Simulation summary

Cu<sub>3</sub>Al<sub>2</sub>InO<sub>6</sub> (C2/m, No. 12) was studied in revPBE+D3 (remark: doubtful), where its hole mass (harmonic mean over directions) equals 3.086 m_e.
A 2D sheet of HfSSe was studied in DFT (r2SCAN), where its hole mass (harmonic mean over directions) equals 0.217 m_e.
ScAlN2 (C2/m) was studied in BLYP, where its hole mass (harmonic mean over directions) equals 0.484 m_e.
ZnSnO<sub>3</sub> (C2/m, No. 12) was studied in DFT-LDA (remark: doubtful), where its hole mass (harmonic mean over directions) equals 2.835 m_e.